Within HSE, W3RuN4 (space group No. 164) is found to have a unit cell volume of 79.56 Å³ and a number of formula units Z of 1.
cubic chromium nitride was studied in r²SCAN, where its unit cell volume equals 71.04 Å³ and its number of formula units Z equals 4.
Within GGA-PBEsol, Mn2Pt2Ni7 (space group No. 12) is found to have a unit cell volume (22 atoms) of 256.9 Å³.
trinickel phosphide (space group No. 62) was studied in r2SCAN+rVV10, where its unit cell volume (16 atoms) equals 172.0 Å³.
AlSCl (space group R3m) was studied in r2SCAN+rVV10, where its unit cell volume (hexagonal axes) equals 206.6 Å³ and its number of atoms in the cell equals 9.
VTaNb (space group No. 156) was studied in GGA-PBEsol, where its unit cell volume equals 48.47 Å³ and its number of atoms in the cell equals 3.
Within rVV10, WHf3Te8 (space group No. 187) is found to have a unit cell volume (12 atoms) of 362.5 Å³ and a volume per atom of 30.21 Å³.
In3GaTeSe2S (space group No. 10) was studied in HSE06+D3, where its unit cell volume equals 472.5 Å³, its number of formula units Z equals 2 and its volume per atom equals 29.53 Å³.
Within GGA-PBEsol, 211 MAX phase Nb2AlC is found to have a unit cell volume (Z = 2) of 114.6 Å³.
thallium tantalum selenide (space group No. 217) was studied in HSEsol, where its unit cell volume equals 482.2 Å³ and its number of atoms in the cell equals 16.
Within vdW-DF3-opt1, In2Al5As6Sb (space group No. 160) is found to have a unit cell volume (hexagonal axes) of 1063 Å³, a number of formula units Z of 3 and a volume per atom of 25.32 Å³.
Within r2SCAN+U, BaPb3Fe2Nb2O12 (space group Aem2) is found to have a unit cell volume (Z = 4) of 1058 Å³.